Computed values

compound; symmetry; functional; B0 [GPa]
ScUS3; Cmcm; DFT-r2SCAN; 84
La3Pt6CuAu2; C2/m; PET-OMat-S (machine-learned potential); 122
Sc3AsSe3; Pm-3m; DFT-r2SCAN; 81
Fe6As4O15; P-1; DFT-r2SCAN; 54
Mn2HfAl; Fm-3m; DFT-r2SCAN; 91
MgZr3Ir2NiIn2; Amm2; SevenNet-0 (machine-learned potential); 117
rhenium ditelluride; P-1; r2SCAN+rVV10; 44
Mg3HfAu4; P4/mmm; MACE-MPA-0 (machine-learned potential); 83
CaSn2O2(PO4)2; Fddd; DFT-r2SCAN; 125
RbCuO2; Cmcm; DFT-r2SCAN; 38
ZrVO4; P2/c; r2SCAN+U; 235
AgAl5Te8; F-43m; r2SCAN+rVV10; 56